Calculated properties

Task: estimate the r2SCAN+rVV10 result for Re₃S₃Se₂Te (Cm, #8).
Answer: volume of the unit cell 361.0 Å³ and number of formula units Z 2

Q: What does r2SCAN+rVV10 give for Mg₅TeSe₄ (I4/m, #87)?
A: The volume of the unit cell is 429.0 Å³, the number of formula units Z is 2 and the volume per atom is 21.45 Å³.

Task: estimate the r²SCAN result for MoNbTiN₃ (R3c, #161).
Answer: volume of the unit cell (hexagonal axes, Z = 6) 365.8 Å³

Task: estimate the r²SCAN result for LuAgSe2 (P212121).
Answer: volume of the unit cell (Z = 4) 383.4 Å³

Q: What does r²SCAN give for In₄Ca₄AsP₃ (Pm, #6)?
A: The volume of the unit cell is 310.7 Å³, the number of formula units Z is 1 and the volume per atom is 25.90 Å³.

Task: estimate the HISS result for PtLa₂Si₃ (Imm2, #44).
Answer: volume of the unit cell 258.1 Å³ and number of formula units Z 2

Q: What does r²SCAN give for AlCoSe₂ (I4̄2d, #122)?
A: The volume of the unit cell (Z = 4) is 347.4 Å³ and the volume per atom is 21.71 Å³.

Q: What does r²SCAN give for V₂ZnO₆ (Pm, #6)?
A: The volume of the unit cell (Z = 1) is 116.2 Å³.

Q: What does r²SCAN give for TiSi₃O₈ (P3m1, #156)?
A: The volume of the unit cell (12 atoms) is 222.8 Å³.

Task: estimate the r2SCAN+rVV10 result for CdI2-type SnSe₂.
Answer: volume of the unit cell 78.99 Å³ and number of atoms in the cell 3

Task: estimate the HSE result for Mg₂CaP₂ (P3̄m1, #164).
Answer: volume of the unit cell 107.7 Å³ and number of formula units Z 1

Task: estimate the r2SCAN+rVV10 result for Sn₃Sr₉O₂ (P3̄m1, #164).
Answer: volume of the unit cell (14 atoms) 421.1 Å³ and volume per atom 30.08 Å³